First-principles data

Crystal  Space group  System  Method  Result
NbNaS6  #9  at 300 K  r²SCAN  phonon thermal conductivity (κ_ph) 1.0 W/(m K); lattice thermal conductivity without isotope scattering 1.0 W/(m K); lattice thermal conductivity including grain-boundary scattering (100 nm grains) 0.86 W/(m K); lattice component of thermal diffusivity 0.61 mm²/s; constant-volume heat capacity 1.69 MJ/(m³ K); heat-capacity-weighted anharmonic phonon linewidth as a percentage of frequency 3.6
Al2ZnGeSe6  #43  -  r2SCAN+rVV10  computed min. direct gap 1.91 eV
V3Zn2O8  #1  at 600 K  r2SCAN+U  100 × F_cubic/F_harmonic at classical thermal displacements 23; four-phonon scattering as a percentage of all scattering of heat-carrying phonons 14; wave-like tunneling share of κ_L in percent 19
cubic double perovskite CrSr2SbO6  -  -  r2SCAN+U  highest zero-field quadrupole resonance frequency of the O nuclei 1.84 MHz
ε-titanium monoxide  -  -  GGA-PBEsol  B_0 238 GPa
C14H16Cl2N4O4  C2/c  -  r2SCAN+rVV10 shifted to the HSE06 gap  refractive index in the long-wavelength limit 1.76; electronic contribution to the dielectric constant 3.10; 589 nm refractive index 1.81; optical anisotropy Δn in the long-wavelength limit 0.242; birefringence value (Δn) at λ = 589 nm 0.283; Abbe coefficient 21
C8H14O2N2  #2  -  r2SCAN+rVV10  electron band mass 5.60 m₀
EuGeS3  #2  -  r2SCAN+rVV10  average QTAIM atomic volume of Eu 20.9 Å3; average QTAIM atomic volume of Ge 12.9 Å3; average QTAIM atomic volume of S 29.6 Å3